DFT results

According to GGA-PBEsol, LiBe5H11 [C2221, #20] has a magnetic moment of 0.00 μB/formula unit. According to LDA+U+SOC, K2MoOF5 [I4mm, #107] (remark: another spin order may be lower) has a magnetic moment per formula unit of 1.00 μB. At the r²SCAN level, SrCdGeSe4 [Ama2, #40] shows a magnetic moment per formula unit of 0.00 μB. According to r²SCANh, BaCaCd2Sn2P4 [R3m, #160] has a net magnetic moment of 0.00 μB/formula unit.